Computed values

Q: What does r²SCAN give for Ti2SbP (P63/mmc)?
A: The ε_2^inter(3 eV) is 20 and the ε_2^inter(5 eV) is 8.1.

Q: What does r²SCAN give for Pd12PtBi3 (P4/mmm)?
A: The ε_2^inter(0.5 eV) is 87, the ε_2^inter(0.75 eV) is 96, the ε_2^inter(1 eV) is 70, the ε_2^inter(1.25 eV) is 43, the ε_2^inter(1.5 eV) is 34 and the ε_2^inter(2 eV) is 32.